Co3IrNi2 (P3m1), (11-20) surface plane, 5.1 Å thick film by PET-OMat-S (machine-learned potential) → surface energy 2.5 J/m2
Ni14TaTi (P4/mmm) by DFT (r2SCAN) → resistivity times mean free path along worst axis 22.8 ×10⁻¹⁶ Ω m², spin polarisation of current 32 %
chromium arsenate (CrAsO4) (Cmmm) by r2SCAN+U → Neel temperature 50 K, mean field temperature 165 K, Curie Weiss temperature -194 K, magnon bandwidth 28 meV, fastest magnon speed 12 km/s
Br4Cs6S (R-3c) by r2SCAN+rVV10 → energy above hull 66 meV/atom, cohesive energy 3.02 eV/atom, density 3.89 g/cm³
Ag4Ba3Se6Sr (Cm), -1.5% (100) biaxial strain by PET-OMat-S (machine-learned potential) → lowest optical phonon at the zone centre (negative if imaginary) 36.47 cm⁻¹
Se2Te (C2), two-dimensional (2D) nanosheet, 3-layer by r2SCAN+D3(BJ) → surface electron affinity 3.9 eV
NbV2Ga2 (P4/mbm) by DFT (r2SCAN) → plasma frequency 2.84 eV, rms Fermi velocity 3.17 ×10⁵ m/s, resistivity times mean free path 20.6 ×10⁻¹⁶ Ω m², lowest plasma frequency 2.21 eV, highest plasma frequency 3.79 eV, resistivity times mean free path along best axis 12.1 ×10⁻¹⁶ Ω m²
Sc2RuInC (P4/mmm) by DFT (r2SCAN) → volume 17 Å³/atom
GaTe6Th2Tl3 (C2/m) by r2SCAN+rVV10 → nearest neighbours (Th–Te) 2.98 Å, nearest neighbours (Ga–Te) 3.19 Å, nearest neighbours (Tl–Te) 3.36 Å
bcc Li(111)/α-Al(111) junction, lattice match 3 by r2SCAN+rVV10 → work of separation 1.55 J/m², shortest distance across 2.64 Å, contact potential -1.21 eV
olivine lithium zinc bromide, neutral Zn-site vacancy, Zn-rich by DFT (r2SCAN) → change of net moment 0.0 μB
cubic NaCl(100) with a cubic LaRu2(100) overlayer by r2SCAN+rVV10 with HSE06 band edges (remark: this method failed a lab check: a barrier's change between two metals on one substrate) → electron barrier 1.34 eV, hole barrier 5.34 eV
GeHg2P4Si (I-4), at a temperature of 600 K by DFT (r2SCAN) → lattice thermal conductivity within one 100 nm grain (a) 0.82 W/(m K), lattice thermal conductivity within one 100 nm grain (b) 0.82 W/(m K), lattice thermal conductivity within one 100 nm grain (c) 0.72 W/(m K)
C14H19BrO4 (P21) by r2SCAN+rVV10 → energy above hull 185 meV/atom, cohesive energy 4.61 eV/atom, density 1.70 g/cm³
AgAlIn4Se8 (P-42m), at a temperature of 300 K by r2SCAN+rVV10 → lattice thermal conductivity 1.7 W/(m K), isotopically pure lattice thermal conductivity 1.7 W/(m K), lattice thermal conductivity in 100 nm grains 1.2 W/(m K), lattice thermal diffusivity 1.2 mm²/s, isochoric heat capacity 1.42 MJ/(m³ K), heat capacity weighted anharmonic linewidth percent of frequency 2.2
AuPrSn (P63mc) by r2SCAN + spin-orbit coupling (remark: The undoped crystal's own electrons and holes change the coefficient by 10 μV/K or more up to 10²⁰ per cm³ at 300 K, up to 10²⁰ at 600 K and up to 10²⁰ at 900 K, and the second set's often at heavier doping and lower temperature too. Those values, of which some even have their sign reversed, hang on the overlap, and on giving electrons and holes the same relaxation time. r2SCAN can close a real gap. In the DFT code and without spin-orbit coupling, HSE06 gives these bands no gap) → undoped Seebeck coefficient (a, 300 K) -9 μV/K, undoped Seebeck coefficient (a, 600 K) -7 μV/K, undoped Seebeck coefficient (a, 900 K) -7 μV/K, undoped Seebeck coefficient (c, 300 K) -73 μV/K, undoped Seebeck coefficient (c, 600 K) -86 μV/K, undoped Seebeck coefficient (c, 900 K) -82 μV/K
beta-magnesium silicide, r2SCAN-optimized structure by r2SCAN with independent particles and HSE06's gap, where absorption reaches 1 per μm (remark: by direct transitions alone, 1.98 eV above the indirect gap) → computed optical gap 2.54 eV; vs observed: band gap 0.77 eV (antifluorite, 0 K, indirect)
Ca2Li2S6U (C2/m) by DFT (r2SCAN) → formation energy -1.8 eV/atom
TlRu2O8 (C2/m), 99Ru Mössbauer spectrum by DFT (r2SCAN) → isomer shift against Ru metal (Ru) 0.89 mm/s, quadrupole coupling (Ru) -0.21 mm/s, field gradient Vzz (Ru) -2.77 ×10²¹ V/m², field gradient's asymmetry (Ru) 0.66
Eu2N2Yb (P-3m1) by r2SCAN+rVV10 → computed band gap with spin-orbit coupling 0.00 eV
C4Mo2SiV (P3m1) by hybrid DFT (HSE06) → density of states within about 0.2 eV of the Fermi level 0.253 states/eV per atom
BiPt2Y5 (I4/mcm) by DFT (r2SCAN) → width of hyperbolic range 0.00 eV, mean interband ε2 from 800 to 2500 nm 33
Bi4Hf5 (I4/m), +1.6% (001) biaxial strain by hybrid DFT (HSE06) → density of states within about 0.2 eV of the Fermi level 0.655 states/eV per atom, mean in-plane stress, positive in tension 1.855 GPa
InSbTe3 (Pnma) by r2SCAN+rVV10 → computed band gap 0.6 eV